According to phonons alone in r²SCAN, at 300 K, famatinite-type Cu3AsSe4 has a mean free path of electrons at 300 K in r2SCAN, with any correction for spin-orbit coupling of 7.9 nm and a phonon-limited resistivity at 300 K of 70.35 μΩ cm.